compound & symmetry & functional & ratio of absorption cross-section to particle volume for a small sphere suspended in water at wavelengths of 400 to 700 nm [μm²/μm³] & ratio of absorption cross-section to particle volume for a small sphere suspended in water at wavelengths of 700 to 1350 nm [μm²/μm³] \\
\hline
tetragonal Al2 Ba1 Ga2 Sr1 & P4mm & r2SCAN meta-GGA & 12 & 3.7 \\
cubic Ag1 Cu4 Zr1 & F-43m & r2SCAN meta-GGA & 16 & 4.3 \\
tetragonal Co1 Ge4 Ir1 & P4/mmm & r2SCAN meta-GGA & 18 & 5.4 \\
Ti3Ru4Al & R-3m & r2SCAN meta-GGA & 6.4 & 2.3 \\
tetragonal As4 Ge1 Y5 & I4/m & r2SCAN meta-GGA & 15 & 9.6 \\
tetragonal Au4 Ba1 In3 & P4/mmm & r2SCAN meta-GGA & 15 & 3.2 \\
monoclinic Cu4 Ge1 Pd1 & C2/m & r2SCAN meta-GGA & 22 & 3.5 \\
Ni4Pt3 & I4/mmm & r2SCAN meta-GGA & 15 & 2.7 \\
cubic Al2 B1 Fe6 & Fm-3m & r2SCAN meta-GGA & 17 & 6.1 \\
tetragonal Al1 Ca1 Ir2 Ti1 & I-4m2 & r2SCAN meta-GGA & 13 & 6.2 \\
rhombohedral Ag4 Ga1 Mg3 & R-3m & r2SCAN meta-GGA & 11 & 4.7 \\
MoAl5 & P321 & r2SCAN meta-GGA & 7.6 & 2.7 \\
monoclinic Ag8 Cu1 In2 & C2/m & r2SCAN meta-GGA & 20 & 1.6 \\
tetragonal As1 Au5 & P4/mmm & r2SCAN meta-GGA & 21 & 2.3 \\
CoIn & P6/mmm & r2SCAN meta-GGA & 20 & 4.8 \\
monoclinic Ca8 In2 Pd1 & C2/m & r2SCAN meta-GGA & 34 & 6.4 \\